When Ge$_{13}$SiC$_2$ (Cm) is calculated with DFT-PBEsol, the conventional cell volume is 622.0 Å³ and the number of formula units Z is 2. We ran MACE-MPA-0 (machine-learned potential) on Sn$_2$GeSiO$_8$ (I-4) and found that its volume of the unit cell (24 atoms) is 249.9 Å³ and its volume per atom is 10.41 Å³.